First-principles data

Formula & Symmetry & System & Method & Remark & Transition level ε(+/0) measured from the VBM [eV] & Transition level ε(+/0) measured down from the CBM [eV] \\
\hline
BeGeAs2 & I-42d & Al on Be's site & DFT-HSE06 & further charges may be stable & 1.26 & 0.03 \\